{"formula": "Ta6V3Fe3C2", "sg": "Imm2", "xc": "GGA-PBE", "unit-cell volume [Å³]": 768.9, "number of formula units Z": 4}
{"formula": "Ga2AlP3", "sg": "P3m1", "xc": "GGA-PBEsol", "unit-cell volume (12 atoms) [Å³]": 242.5}